First-principles data

At the HSE06+SOC level, Li2AuIn (F-43m) shows a Seebeck coefficient at zero doping and 300 K with 1/τ(E) ∝ DOS(E) of -2 μV/K, a Seebeck coefficient at zero doping and 600 K with 1/τ(E) ∝ DOS(E) of -4 μV/K and a Seebeck coefficient at zero doping and 900 K with 1/τ(E) ∝ DOS(E) of -5 μV/K.
At the HSE06+SOC level, Zr2TiNi4Sb4 (I-42m) shows a Seebeck coefficient at zero doping and 600 K with 1/τ(E) ∝ DOS(E) of -16 μV/K and a Seebeck coefficient at zero doping and 900 K with 1/τ(E) ∝ DOS(E) of -20 μV/K.
At the HSE06+SOC level, Ba2ZnAsN (P21/m) shows a Seebeck coefficient at zero doping and 900 K with 1/τ(E) ∝ DOS(E) of 583 μV/K.
According to r²SCAN+SOC, Cd5TeS4 (R3m) (remark: The undoped crystal's own electrons and holes change the coefficient by 10 μV/K or more up to 10¹⁹ per cm³ at 300 K, up to 10¹⁹ at 600 K and up to 10²⁰ at 900 K, and the second set's often at heavier doping and lower temperature too. Those values, of which some even have their sign reversed, hang on the gap, and on giving electrons and holes the same relaxation time. r2SCAN can close a real gap. HSE06 gives these bands a gap of 0.31 eV) has a Seebeck coefficient at zero doping and 600 K with 1/τ(E) ∝ DOS(E) of -88 μV/K and a Seebeck coefficient at zero doping and 900 K with 1/τ(E) ∝ DOS(E) of -86 μV/K.
At the r²SCAN+SOC level, LaYCrN4 (P21/m) shows a Seebeck coefficient at zero doping and 900 K with 1/τ(E) ∝ DOS(E) of -257 μV/K.
According to r²SCAN+SOC, ZnGeAsP (Cc) has a Seebeck coefficient at zero doping and 600 K with 1/τ(E) ∝ DOS(E) of -182 μV/K and a Seebeck coefficient at zero doping and 900 K with 1/τ(E) ∝ DOS(E) of -103 μV/K.
According to r²SCAN+SOC, Rb2Au3Tl (Pmma) (remark: The undoped crystal's own electrons and holes change the coefficient by 10 μV/K or more up to 10²⁰ per cm³ at 300 K, up to 10²⁰ at 600 K and up to 10²¹ at 900 K, and the second set's often at heavier doping and lower temperature too. Those values, of which some even have their sign reversed, hang on the overlap, and on giving electrons and holes the same relaxation time. r2SCAN can close a real gap. HSE06 gives these bands no gap) has a Seebeck coefficient at zero doping and 300 K with 1/τ(E) ∝ DOS(E) of -1 μV/K, a Seebeck coefficient at zero doping and 600 K with 1/τ(E) ∝ DOS(E) of -9 μV/K and a Seebeck coefficient at zero doping and 900 K with 1/τ(E) ∝ DOS(E) of -10 μV/K.
According to HSE06+SOC, Ag2GeTe3 (Cmc21) has a Seebeck coefficient at zero doping and 300 K with 1/τ(E) ∝ DOS(E) of -741 μV/K, a Seebeck coefficient at zero doping and 600 K with 1/τ(E) ∝ DOS(E) of -377 μV/K and a Seebeck coefficient at zero doping and 900 K with 1/τ(E) ∝ DOS(E) of -241 μV/K.
According to r²SCAN+SOC, CrP2 (C2/m) (remark: The undoped crystal's own electrons and holes change the coefficient by 10 μV/K or more up to 10²¹ per cm³ at 300 K, up to 10²¹ at 600 K and up to 10²¹ at 900 K, and the second set's often at heavier doping and lower temperature too. Those values hang on the overlap, and on giving electrons and holes the same relaxation time. r2SCAN can close a real gap. HSE06 gives these bands no gap) has a Seebeck coefficient at zero doping and 300 K with 1/τ(E) ∝ DOS(E) of 7 μV/K, a Seebeck coefficient at zero doping and 600 K with 1/τ(E) ∝ DOS(E) of 6 μV/K and a Seebeck coefficient at zero doping and 900 K with 1/τ(E) ∝ DOS(E) of 1 μV/K.
At the HSE06+SOC level, Ba2TiSe2S2 (I4/mmm) shows a Seebeck coefficient at zero doping and 300 K with 1/τ(E) ∝ DOS(E) of -247 μV/K, a Seebeck coefficient at zero doping and 600 K with 1/τ(E) ∝ DOS(E) of -261 μV/K and a Seebeck coefficient at zero doping and 900 K with 1/τ(E) ∝ DOS(E) of -240 μV/K.
According to r²SCAN+U+SOC, MgNiO3 (R-3) has a Seebeck coefficient at zero doping and 900 K with 1/τ(E) ∝ DOS(E) of 119 μV/K.
At the r²SCAN+SOC level, C15b Laves phase MgCu4Sn (remark: The undoped crystal's own electrons and holes change the coefficient by 10 μV/K or more up to 10²¹ per cm³ at 300 K, up to 10²¹ at 600 K and up to 10²¹ at 900 K, and the second set's often at heavier doping and lower temperature too. Those values hang on the overlap, and on giving electrons and holes the same relaxation time. r2SCAN can close a real gap. HSE06 gives these bands no gap) shows a Seebeck coefficient at zero doping and 300 K with 1/τ(E) ∝ DOS(E) of -6 μV/K, a Seebeck coefficient at zero doping and 600 K with 1/τ(E) ∝ DOS(E) of -13 μV/K and a Seebeck coefficient at zero doping and 900 K with 1/τ(E) ∝ DOS(E) of -21 μV/K.
According to r²SCAN+SOC, NH4AgMoS4 (I-4) (remark: The undoped crystal's own electrons and holes change the coefficient by 10 μV/K or more up to 10¹⁸ per cm³ at 900 K, and the second set's often at heavier doping and lower temperature too. Those values hang on the gap, and on giving electrons and holes the same relaxation time. r2SCAN usually makes a gap too narrow. HSE06 gives these bands a gap of 2.02 eV) has a Seebeck coefficient at zero doping and 900 K with 1/τ(E) ∝ DOS(E) of -84 μV/K.
According to HSE06+SOC, Y5ScN6 (C2/m) has a Seebeck coefficient at zero doping and 600 K with 1/τ(E) ∝ DOS(E) of -599 μV/K and a Seebeck coefficient at zero doping and 900 K with 1/τ(E) ∝ DOS(E) of -444 μV/K.
According to HSE06+SOC, KCuHfS3 (Cmcm) has a Seebeck coefficient at zero doping and 900 K with 1/τ(E) ∝ DOS(E) of 339 μV/K.
According to HSE06+SOC, Ca4AsNSe (I4mm) has a Seebeck coefficient at zero doping and 900 K with 1/τ(E) ∝ DOS(E) of -660 μV/K.